MgO4 [P2/m]; PBEsol; lowest zone-centre optic mode frequency (negative when imaginary) 49.23 1/cm
Bi2MgTiO6 [P21/c]; r2SCAN; m_e* (DOS) 0.94 m₀; electron effective density of states (Nc) at 300 K 2.3e+19 per cm³; energy separation to the next conduction band 0.08 eV; hole mass 1.5 m₀; density of states effective mass of holes 2.5 m₀; effective DOS N_v (T = 300 K) 9.7e+19 per cm³
Th3Ge5 [P-62m]; r2SCAN; E_form -0.68 eV atom⁻¹
Au2GaBi [R-3m]; r2SCAN; plasma frequency 7.89 eV; root-mean-square Fermi velocity 11.4 ×10⁵ m/s; electrical resistivity times electron MFP 9.47 ×10⁻¹⁶ Ω m²; ω_p,min 7.69 eV; largest intraband plasma frequency 8.28 eV; ρλ along the most favorable axis 8.52 ×10⁻¹⁶ Ω m²
CoCuP [P4/nmm]; r2SCAN; average net Bader charge per Co atom 0.13 e; average net Bader charge per Cu atom 0.38 e; average net Bader charge per P atom -0.52 e
TaWIr2 [Pmmm]; r2SCAN; Re ε_r at 633 nm wavelength 12; imaginary permittivity ε″ at 633 nm 22
amorphous Si49Se51; r²SCAN with HSE06's shift (remark: a learned potential made the glass); n(1550 nm) 2.487
Cu10Hg3Zn2Ge5S20 [C2], (001) face; r2SCAN; surface energy σ 0.46 J/m2
durangite (NaAlAsO4F), (010) face, 8.5 Å thin film; optPBE-vdW; E_vac − E_CBM 4.20 eV
NbSiO4 [I41/amd]; r²SCAN shifted to the HSE06 gap; calculated absorption onset energy minus bandgap 0.37 eV; direct optical absorption onset E_onset at 10 μm⁻¹ 2.85 eV; optical absorption coefficient for vertical transitions at a wavelength of 589 nm 0.00 per μm; ideal solar cell efficiency for a 0.5 μm thick absorber with direct absorption only 8.4 %
C7H8N2O4 [P-1]; r²SCAN+rVV10; nearest-neighbour H–N distance 1.03 Å; nearest-neighbour H–O distance 1.04 Å; nearest-neighbour C–H distance 1.08 Å; nearest-neighbour C–O distance 1.23 Å
C13H18BrNO2 [P21]; r²SCAN+rVV10; hole effective mass along the a axis 4.5 m₀; m*_h,b 5.7 m₀
C10H8Cl2CuI2N2 [P-1]; PBEsol; net spin moment 0.04 Bohr magnetons per atom
TaNbFe2 [P4/mmm]; r2SCAN; σ_abs/V for a small spherical nanoparticle in water at λ = 400–700 nm 11 μm²/μm³; σ_abs/V for a small spherical nanoparticle in water at λ = 700–1350 nm 4.4 μm²/μm³
Ba7CuFe6F34 [C2/m]; r²SCAN+U; mean Bader atomic volume of barium 23.5 Å³; mean Bader atomic volume of copper 9.5 Å³; mean Bader atomic volume of iron 7.2 Å³; mean Bader atomic volume of fluorine 14.7 Å³
PtAu4Cu5 [P4/mmm], (110) face, 7.9 Å thin film; LDA; work function 5.10 eV